Simulation summary

[r²SCAN] ReOs2Al3Ge2 (P4/mmm): volume = 13.9 Å³ per atom
[r²SCAN] BiZn2ScO6 (R3), for T = 600 K: lattice thermal conductivity = 1.9 W/(m K), isotopically pure lattice thermal conductivity = 1.9 W/(m K), lattice thermal conductivity in 100 nm grains = 1.6 W/(m K), lattice thermal diffusivity = 0.56 mm²/s, isochoric heat capacity = 3.34 MJ/(m³ K), heat capacity weighted anharmonic linewidth percent of frequency = 7.6
[r²SCAN+rVV10 with HSE06 band edges] As2Te3(001) grown on CuGaS2(110): valence offset (film less substrate) = 0.562 eV, conduction offset (film less substrate) = -0.957 eV
[r²SCAN+rVV10 with HSE06 band edges] MnPd(110)/CuSbS2(001) Schottky contact (remark: this method failed a lab check: a barrier's change between two metals on one substrate): electron barrier = 0.39 eV, hole barrier = 1.25 eV
[r²SCAN with HSE06 band edges] Ba2GaNbO6 (Fm-3m), F-for-O substitution, optimal growth conditions for forming the defect (remark: further charges may be stable): formation energy with Fermi level at valence band top (charge +1) = -2.43 eV, formation energy with Fermi level at valence band top (charge 0) = 1.47 eV
[r²SCAN] BaMgThTiO6 (Pc): net magnetic moment = 0.00 μB per atom
[r²SCAN] Ru5GaAl4 (P4/mmm): permittivity at 633 nm (ε1) = -3.7, permittivity at 633 nm (ε2) = 2.9
[GGA-PBEsol] FePSe (P2_1/c), -0.75% uniaxial deformation along [001] (remark: doubtful: the gap is so narrow that the bands may be inverted): hole mass (harmonic mean over directions) = 0.941 m_e
[TM] Ti3Ir2CoAl3 (P-62m): density of states within about 0.2 eV of the Fermi level = 0.455 states/eV per atom, spin polarisation near the Fermi level = 23.23 %, largest spin moment on one atom = 0.438 μB
[HSE] CoInSi (P21/m), +2% biaxial strain in the (010) plane: lowest optical phonon at the zone centre (negative if imaginary) = 105.7 cm⁻¹
[r²SCAN] Y3Pt4Si4 (Immm): mean Bader charge (Y) = 1.82 e, mean Bader charge (Pt) = -1.77 e, mean Bader charge (Si) = 0.40 e
[r²SCAN] amorphous Fe44P25Co17Si14 (remark: a learned potential made the glass): harmonic heat capacity (100 K) = 0.242 J/(g K), harmonic heat capacity (150 K) = 0.350 J/(g K), harmonic heat capacity (200 K) = 0.413 J/(g K), harmonic heat capacity (250 K) = 0.451 J/(g K), harmonic heat capacity (300 K) = 0.475 J/(g K), harmonic heat capacity (400 K) = 0.501 J/(g K)
[r²SCAN] Th2Re2Si2C (C2/m): formation energy = -0.66 eV per atom
[GGA-PBEsol] MgBeGe2As3P (P1): formation energy = -0.18 eV per atom
[r²SCAN] TlPb2OsO6 (P21/c): net magnetic moment = 0.10 μB per atom
[r²SCAN shifted to the HSE06 gap] Ba5Mo2N7 (P-1): refractive index at 589 nm (at 42° from b) = 2.49, refractive index at 589 nm (at 23° from c) = 2.67, refractive index at 589 nm (at 44° from a) = 2.82
[HSE] SrIn2O4 (Pnma), (101) surface, ending in O (out of InO) over O, In (out of InO) and Sr, from the bulk band edges: surface electron affinity = 4.05 eV
[r²SCAN] LaAgSi2 (P21/m): reflectance (450 nm) = 49 %, reflectance (550 nm) = 51 %, reflectance (633 nm) = 54 %, reflectance (650 nm) = 53 %
[r²SCAN+rVV10] MgO(100) on CdSiAs2(101): work of separation = 0.30 J/m², shortest distance across = 2.36 Å, interface dipole = -0.79 eV
[r²SCAN and r²SCAN+rVV10] BaAg2SiTeSe3 (P1): static dielectric constant = 13.1
[GGA-PBEsol] Mg3Sb2 (P-3m1): formation energy = -0.38 eV per atom [lab value: formation enthalpy -68 kcal/mol]
[r²SCAN] copper(II) gallate (I4_1/amd): mean electron effective mass = 3.30 electron masses
[r²SCAN] Ba2SrSeO6 (Fm-3m), at 300 K: median free path (heat carriers) = 5.8 nm, median speed (heat carriers) = 2.4 km/s, median lifetime (heat carriers) = 3.7 ps
[r²SCAN+rVV10] Sr6Au2Ga (Fmmm): elastic constant (C44) = 11.6 GPa, elastic constant (C55) = 22.4 GPa, elastic constant (C66) = 11.2 GPa